Simulation summary

| compound | space group | functional | remark | formation energy [eV atom⁻¹] |
|---|---|---|---|---|
| ZrPdSi | P-62m | HSE06 | doubtful: it includes the strain energy of another functional's geometry | -1.10 |
| CsCdTlCl₆ | P312 | LDA | - | -1.32 |
| La₂O₂Te | P-3m1 | r²SCAN | - | -3.20 |
| Sc2Ge2O7 | Fd-3m | r²SCAN | - | -2.77 |
| Hg2Zn3S2Te3 | R3m | PBEsol | - | -0.33 |
| Ca4Pd2Ag | Cm | r²SCAN | - | -0.49 |
| Tb₆Al₃Si | I4/mcm | r²SCAN | - | -0.48 |
| Ti₆Rh₇Ga₁₆ | Fm-3m | r²SCAN | - | -0.60 |
| Fe₂Pd₃Ni₃ | Pmmm | HSE06 | doubtful: it includes the strain energy of another functional's geometry | -0.28 |
| La₂NbAsO₈ | I-4m2 | r²SCAN | - | -2.97 |
| HfZrAg | P4/mmm | LDA | doubtful: it includes the strain energy of another functional's geometry | -0.12 |
| Fe₆CoGe | Fm-3m | r²SCAN | - | 0.01 |
| Cs₃Bi₃S₃Te₂Se | Cm | r²SCAN | - | -0.84 |
| MgSc₂SiSe₆ | P-1 | r2SCAN+rVV10 | - | -1.43 |
| Li2CdNpF8 | I-4 | r²SCAN | - | -3.35 |
| Mg₄Pd₃Cd | R-3m | r²SCAN | - | -0.56 |